Computed values

compound	space group	case	theory	result
I6 Pt1 Sr1	R-3m	-	rVV10	E$_{form}$ -1.02 eV per atom
zinc metagermanate ilmenite	-	-	r2SCANh, of the electrons alone, at long wavelengths	birefringence magnitude 0.041; index of refraction 1.952
ordered Cd$_{0.6}$Hg$_{0.4}$S$_{0.2}$Se$_{0.8}$	R3m	-	HSE06	average electron effective mass 0.06 mₑ
Li2Al2SeS3	C2	-	optB88-vdW	theoretical band gap 3.51 eV
Ba1 Ge1 Pt1 Sr1	R3m	-	r2SCAN+rVV10	bulk modulus K 23 GPa
vanadium(III) oxyfluoride (VOF)	P2$_{1}$/c	-	r2SCAN+U shifted to the HSE06 gap	refractive index at 589 nm for light polarized at 12° to a 2.09; n (λ = 589 nm, E at 15° to c) 2.45; b-axis refractive index at 589 nm 2.59
As1 P2 Pd8	Cm	-	r2SCAN	nearest-neighbour Pd–P distance 2.37 Å; nearest-neighbour Pd–As distance 2.55 Å
MnSc2TiO6	P21/c	-	HSE06	largest unsigned sphere-projected magnetic moment among manganese sites 4.08 Bohr magnetons
Y4MgSe7	Cm	electrons	HSE06 + SOC	Seebeck coefficient (1e+18 cm⁻³ doping, 300 K) -447 μV/K; Seebeck coefficient (1e+19 cm⁻³ doping, 300 K) -254 μV/K; Seebeck coefficient (1e+20 cm⁻³ doping, 300 K) -92 μV/K
S4 Sb3 Ta1 Ti1	P1	-	r2SCAN+D4	bulk modulus K 34 GPa
As2 Ca2 Mg1	Cmc2$_{1}$	CB electrons	r2SCAN + SOC	Seebeck coefficient (1e+18 cm⁻³ doping, 300 K) -412 μV/K; Seebeck coefficient (1e+19 cm⁻³ doping, 300 K) -221 μV/K; Seebeck coefficient (1e+20 cm⁻³ doping, 300 K) -73 μV/K; Seebeck coefficient (1e+21 cm⁻³ doping, 300 K) -33 μV/K
In1 Sb1 Sn1	P3m1	-	PBEsol + SOC	energy below which phonons contribute half of the electrical resistivity at 77 K 6.5 meV